Computed values

Within r2SCAN, intermetallic ScHfNiIr (No. 216) is found to have a CIELAB lightness L* of 68, a redness (a*) of 5, a b* (CIELAB color) of 5 and a CIELAB chroma C* of 7.